BaLa2ZnS5 (I4/mcm, #140) | r2SCAN meta-GGA | number of electrons in occupied 5p states per Ba atom 6.0 | barycentre of the filled part of the Ba 5p band referenced to the valence band edge Ev -12.39 eV | number of electrons in occupied 5d states per La atom 1.8 | number of electrons in occupied 4f states per La atom 0.2 | barycentre of the filled part of the La 4f band referenced to the valence band edge Ev -1.46 eV | number of electrons in occupied 3d states per Zn atom 10
TaON (C2/m) | r2SCAN meta-GGA | second-order elastic constant C44 58.0 GPa | second-order elastic constant C55 54.8 GPa | second-order elastic constant C66 63.4 GPa | second-order elastic constant C15 -0.6 GPa | second-order elastic constant C25 -5.9 GPa | second-order elastic constant C35 -8.4 GPa
hexagonal DyMnO3 (P6_3cm, #185) | r2SCAN+U (remark: 4f levels left out) | energy above the ground-state hull 0.0 meV per atom | crystal density 7.10 g/cm3 | total moment (4f moments not included) 1.33 μB per formula unit
zinc-blende SiGe, +2% uniaxial strain along [001], other dimensions held | rSCAN | average electron effective mass 0.27 m_e
CuAgWS4 (I222, #23) | DFT-LDA | ΔHf -0.5 eV atom⁻¹
Na2NpGeTe4 (P2/m, #10) | r2SCAN+rVV10 | computed minimum vertical gap between the valence and conduction bands 0.45 eV | computed electronic band gap Eg with SOC included 0.43 eV
Sc2FeRu5B2 (P4/mbm) | r2SCAN meta-GGA | d ln M/d ln V 1.06 | bulk modulus (K) 225 GPa
MgZn5SSe5 (Cm, #8) | SevenNet-0 (machine-learned potential) | softest optical mode frequency at q = 0 (negative if unstable) -44.93 cm^-1
AcHg2F8 (I422, #97) | r2SCAN meta-GGA | magnetic polarization J 0.061 T | electron spin polarisation at εF -100 %
LaCrSnO6 (P-31c, #163) | r2SCAN+U | effective density of states in the valence band at room temperature 4.7e+20 cm⁻³ | E(VB) − E(VB−1) in the spin channel of the valence-band maximum 0.00 eV | separation of the valence-band edges of the two spin channels 0.61 eV
Ba6SeS3Br2 (C2/m, #12) | r2SCAN+rVV10 | modulus of rigidity 21.5 GPa | Young's modulus E 55.0 GPa | Poisson ratio 0.28 | crystal density 4.75 g/cm3 | bulk modulus (K) 41.0 GPa | universal anisotropy index A^U 2.3
Rb2(H3PO4)(SeO4) (Pc, #7), negative charge carriers (e⁻) | r2SCAN + SOC | Seebeck coefficient α for a doping density of 1e+18/cm³ at 900 K -587 μV/K | Seebeck coefficient α for a doping density of 1e+19/cm³ at 900 K -389 μV/K | Seebeck coefficient α for a doping density of 1e+20/cm³ at 900 K -200 μV/K | Seebeck coefficient α for a doping density of 1e+21/cm³ at 900 K -50 μV/K
Hf2GaSb3 (P-4m2), (100) surface, ending in HfGaSb over HfSb2 and, on the other side, ending in HfSb2 over HfGaSb | r2SCAN meta-GGA | averaged surface energy E_surf 1.27 J/m² | mean tensile surface stress τ (in-plane average) 0.9 N/m
ScGaO3 (C2/c, #15), holes in the valence band | HSE06 + SOC | Seebeck coefficient α for a doping density of 1e+18/cm³ at 900 K 757 μV/K | Seebeck coefficient α for a doping density of 1e+19/cm³ at 900 K 558 μV/K | Seebeck coefficient α for a doping density of 1e+20/cm³ at 900 K 360 μV/K | Seebeck coefficient α for a doping density of 1e+21/cm³ at 900 K 162 μV/K
CdZrCl6 (P-31m) | r2SCAN+rVV10 | energy above the ground-state hull 62 meV per atom | E_coh 3.72 eV atom⁻¹ | crystal density 3.14 g/cm3
Ta3Mn2GaN (Fd-3m, #227) | r2SCAN meta-GGA | maximum local magnetic moment 2.75 μB | magnetic polarization J 0.00 T | absolute DOS spin polarization at EF 0.00 % | energy gain of the FM state over the most stable alternative spin configuration -33 meV per magnetic atom
Li8GdO6 (R-3, #148) | r2SCAN meta-GGA | nearest-neighbour Li–O distance 1.88 angstrom | nearest-neighbour Gd–O distance 2.26 angstrom
Ba2RhAuN (P4/mmm, #123) | r2SCAN+rVV10 | computed energy band gap 0.0 eV
C15 ZrZn2 (Fd-3m) | r2SCAN meta-GGA | second-order elastic constant C11 206 GPa | second-order elastic constant C12 66.8 GPa | second-order elastic constant C44 75.2 GPa
Hf2ScN (P6_3/mmc, #194), +3% biaxial strain in the (10-10) plane | PET-MAD-S 1.6 (machine-learned potential) | energy relative to the unstrained structure 25.11 meV per atom | direction-averaged in-plane stress σip (positive for tension) 7.204 GPa
PuClF2 (Cmcm, #63) | HSE06 hybrid DFT | computed energy band gap 3.4 eV
Ni2CrO2(BO3) (Pbam) | r2SCAN+U and HSE06 | high-frequency relative permittivity 4.18 | ε_ionic 4.18 | RI 2.04 | refractive index anisotropy (Δn) 0.058 | sub-bandgap reflectance 0.118 | electronic dipole polarizability 10.3 Å³ per formula unit
NaPd2Ge2 (I4/mmm) | r2SCAN meta-GGA | wavelength at the reflectance minimum 520 nm | dip reflectivity R_dip 50 %
LaPtI (P-3m1, #164), +2.25% biaxial strain in the (0001) plane | MACE-MPA-0+D3(BJ) (machine-learned potential) | energy relative to the unstrained structure 6.762 meV per atom | direction-averaged in-plane stress σip (positive for tension) 1.520 GPa
TlBO2 (P4_1, #76) | r2SCAN meta-GGA | computed energy band gap 3.2 eV
Pd2VO6 (P4_2/mnm, #136) | r2SCAN meta-GGA | atomic volume 10 Å³ per atom
AlSb(110)/CdSnAs2(110), coincidence cell 4 | HSE06 hybrid DFT (remark: this method missed its lab check) | valence band lineup (AlSb measured from CdSnAs2) 0.23 eV | conduction band lineup (AlSb measured from CdSnAs2) 1.59 eV
NaLiMnBi3 (P4/nmm, #129) | r2SCAN+rVV10 | ΔHf -0.2 eV atom⁻¹
MoGeO2 (C2/m), -3% biaxial strain in the (010) plane | r2SCAN meta-GGA | softest optical mode frequency at q = 0 (negative if unstable) 68.77 cm^-1
braggite PdPt3S4, neutral S vacancy (V_{S}), 32-atom cell, from the pure elements | N12 | E_f 3.2 eV
PtGeTe (P2_13, #198), neutral Te vacancy (V_{Te}) | r2SCAN+rVV10 | M_tot(with vacancy) − M_tot(pristine) 0.00 μB
Ag6Zn7 (R-3m, #166) | r2SCAN meta-GGA | unscreened intraband plasma energy 5.26 eV | minimum principal-axis bare plasma energy ħω_p,min 4.52 eV | lowest plasmon excitation energy 8.99 eV | plasmonic figure of merit −ε′/ε″ at 633 nm 0.60 | absorptance averaged over the solar spectrum in the opaque limit 29 % | visible transmittance T_vis at a film thickness of 10 nm 16 %